Calculated properties

1. V2O3 (space group Pbcn): r²SCAN+U, harmonic lowest q = 0 optical phonon wavenumber at the r2SCAN+U level (negative for an unstable mode) -292 cm^-1, highest Γ-point phonon frequency without LO-TO splitting (r2SCAN+U) 654 cm^-1, min ω_ph(q) over cell-doubling q (r2SCAN+U, < 0 if imaginary) -184 cm^-1, largest imaginary phonon frequency (r2SCAN+U, reported as negative, 0 if none) -292 cm^-1, maximum phonon frequency ω_max calculated with r²SCAN+U 661 cm^-1
2. Fe5O8 (space group P43212), element: Fe: r²SCAN+U, harmonic lowest q = 0 optical phonon wavenumber at the r2SCAN+U level (negative for an unstable mode) 109 cm^-1, highest Γ-point phonon frequency without LO-TO splitting (r2SCAN+U) 731 cm^-1, min ω_ph(q) over cell-doubling q (r2SCAN+U, < 0 if imaginary) 71 cm^-1, largest imaginary phonon frequency (r2SCAN+U, reported as negative, 0 if none) 0 cm^-1, maximum phonon frequency ω_max calculated with r²SCAN+U 733 cm^-1, r²SCAN+U mean phonon frequency ⟨ω⟩ 362 cm^-1